Simulation summary

Formula & Theory & Computed energy gap of the bottom layer [eV] & Computed energy gap of the top layer [eV] \\
\hline
monolayer HfS$_{2}$ stacked on monolayer PtS$_{2}$ & HSE06 with r2SCAN's spin-orbit shift & 2.62 & 2.01 \\
monolayer CaI$_{2}$ stacked on monolayer WTe$_{2}$ & HSE06 with r2SCAN's spin-orbit shift & 1.14 & 4.65 \\
monolayer WSSe stacked on monolayer ZrS$_{2}$ & HSE06 with r2SCAN's spin-orbit shift & 1.98 & 1.90 \\